Crystal & Space group & Functional & Remark & Result \\
\hline
Zn2GeSiN4 & P21 & r2SCAN & signs depend on the cell's orientation & second-order NLO tensor element d$_{22}$ 3.80 pm/V; second-order NLO tensor element d$_{23}$ -2.30 pm/V; second-order NLO tensor element d$_{16}$ -1.76 pm/V; second-order NLO tensor element d$_{14}$ 0.61 pm/V \\
strontium niobium oxynitride & Ima2, No. 46 & r2SCAN & signs depend on the cell's orientation & second-order NLO tensor element d$_{33}$ -40.4 pm/V; second-order NLO tensor element d$_{32}$ -19.3 pm/V; second-order NLO tensor element d$_{31}$ -11.0 pm/V \\
MgZnSe2 & Pmc21 & r2SCAN & signs depend on the cell's orientation & second-order NLO tensor element d$_{33}$ 8.87 pm/V; second-order NLO tensor element d$_{32}$ -4.39 pm/V; second-order NLO tensor element d$_{31}$ -3.88 pm/V \\
BiNb$_{3}$P$_{6}$O$_{24}$ & R3, No. 146 & r2SCAN & signs depend on the cell's orientation & second-order NLO tensor element d$_{33}$ -2.06 pm/V; second-order NLO tensor element d$_{11}$ 1.28 pm/V; second-order NLO tensor element d$_{22}$ 1.22 pm/V; second-order NLO tensor element d$_{31}$ 0.84 pm/V \\
hexagonal potassium fluorosilicate & - & r2SCAN & signs depend on the cell's orientation & second-order NLO tensor element d$_{33}$ -0.05 pm/V; second-order NLO tensor element d$_{31}$ 0.05 pm/V \\
BaMo$_{2}$O$_{11}$Se$_{2}$ & Cmc2$_{1}$, No. 36 & r2SCAN & signs depend on the cell's orientation & second-order NLO tensor element d$_{33}$ -10.7 pm/V; second-order NLO tensor element d$_{32}$ 0.82 pm/V; second-order NLO tensor element d$_{31}$ -0.64 pm/V \\
strontium zinc oxide & Pna2$_{1}$, No. 33 & r2SCAN & signs depend on the cell's orientation & second-order NLO tensor element d$_{31}$ -1.85 pm/V; second-order NLO tensor element d$_{32}$ -1.39 pm/V; second-order NLO tensor element d$_{33}$ 0.05 pm/V \\
InScBa$_{2}$S$_{5}$ & Cmc2$_{1}$, No. 36 & r2SCAN & signs depend on the cell's orientation & second-order NLO tensor element d$_{31}$ -9.41 pm/V; second-order NLO tensor element d$_{33}$ 2.93 pm/V; second-order NLO tensor element d$_{32}$ 1.96 pm/V \\
ZnGa2TeS3 & P1 & r2SCAN & signs depend on the cell's orientation & second-order NLO tensor element d$_{31}$ 3.22 pm/V; second-order NLO tensor element d$_{23}$ 3.08 pm/V; second-order NLO tensor element d$_{33}$ -2.82 pm/V; second-order NLO tensor element d$_{12}$ -0.48 pm/V \\
MgTaVO6 & P42nm & r2SCAN & signs depend on the cell's orientation & second-order NLO tensor element d$_{31}$ 12.7 pm/V; second-order NLO tensor element d$_{33}$ 7.26 pm/V \\
BaGa2O4 & Ama2 & r2SCAN & signs depend on the cell's orientation & second-order NLO tensor element d$_{33}$ -2.27 pm/V; second-order NLO tensor element d$_{32}$ 1.75 pm/V; second-order NLO tensor element d$_{31}$ 0.76 pm/V \\
Ag2MgScF7 & Imm2 & r2SCAN & signs depend on the cell's orientation & second-order NLO tensor element d$_{33}$ 0.16 pm/V; second-order NLO tensor element d$_{32}$ 0.16 pm/V; second-order NLO tensor element d$_{31}$ 0.09 pm/V \\